Calculated properties

Crystal & Space group & Theory & Double refraction & Index of refraction (n) & experiment \\
\hline
BaTiOF4 & Pca21 & HSE06, of the electrons alone, at long wavelengths & 0.164 & 1.602 & - \\
rock-salt barium oxide & - & r²SCANh, of the electrons alone, at long wavelengths & 0.000 & 1.927 & refractive index = 1.98 (at 589.3 nm, 293 K) \\
BaClN3 & P21/m, No. 11 & r²SCANh, of the electrons alone, at long wavelengths & 0.321 & 1.738 & - \\
Cu5Ga2Al3O10 & R-3m & r²SCAN, of the electrons alone, at long wavelengths & 0.336 & 2.310 & - \\
O6TaTiV & P-421m, No. 113 & HSE06, on the structure from r²SCAN, of the electrons alone, at long wavelengths & 0.106 & 2.343 & - \\